DFT results

According to r2SCAN+U, BeVF4 (Cmcm) has a total spin moment of 0.00 μB/formula unit.
According to r2SCAN+rVV10, hexagonal Be3N2 has a total magnetic moment per formula unit of 0.00 μB.